First-principles data

tetragonal Al4CuY5 in P4/mmm, tetragonal / r2SCAN meta-GGA / closest Y–Cu contact distance 3.03 Å / closest Y–Al contact distance 3.11 Å
triclinic Fe7O20P4 in P-1, triclinic / r2SCAN+U / closest P–O contact distance 1.50 Å / closest Fe–O contact distance 1.87 Å
IrF6 in Pnma / r2SCAN+rVV10 / closest Ir–F contact distance 1.84 Å
tetragonal W5V4Nb in P4/mmm, tetragonal / r2SCAN meta-GGA / closest V–W contact distance 2.66 Å / closest Nb–W contact distance 2.76 Å